Q: What does PBEsol give for Co3Cu (space group Imm2, orthorhombic)?
A: The unit cell volume is 84.77 Å³ and the number of formula units Z is 2.

Q: What does r²SCAN give for NiCu3 (space group P-6m2)?
A: The unit cell volume is 44.57 Å³ and the number of atoms in the cell is 4.

Task: estimate the r2SCANh result for HfSn15S32 (space group R-3m, rhombohedral).
Answer: unit cell volume (hexagonal axes, 144 atoms) 3387 Å³

Q: What does PBEsol give for LaFe2CoC (space group P4/mmm, tetragonal)?
A: The unit cell volume (5 atoms) is 61.00 Å³ and the volume per atom is 12.20 Å³.

Task: estimate the PBEsol result for GePb4C4Sn (space group I-4).
Answer: unit cell volume (20 atoms) 398.1 Å³

Q: What does PET-MAD-S 1.6 (machine-learned potential) give for CuY3N (space group Pm-3m)?
A: The unit cell volume (Z = 1) is 106.2 Å³ and the volume per atom is 21.25 Å³.

Task: estimate the r2SCAN+U+rVV10 result for Cu11O12 (space group P-1, triclinic).
Answer: unit cell volume (Z = 1) 242.4 Å³

Q: What does r²SCAN give for YFe2Rh3Sb3 (space group Imm2, orthorhombic)?
A: The unit cell volume (18 atoms) is 358.0 Å³.

Q: What does r²SCAN give for Sn3SiO8 (space group P-4m2, tetragonal)?
A: The unit cell volume is 303.4 Å³ and the number of atoms in the cell is 12.

Task: estimate the r²SCAN result for HfTaZn (space group Fmmm, orthorhombic).
Answer: unit cell volume (24 atoms) 424.9 Å³

Task: estimate the r2SCAN+D4 result for α-As2Te3 (space group C2/m).
Answer: unit cell volume (20 atoms) 591.4 Å³

Task: estimate the r²SCAN result for AmHf(BO3)2 (space group R-3c).
Answer: unit cell volume (hexagonal axes, 60 atoms) 730.8 Å³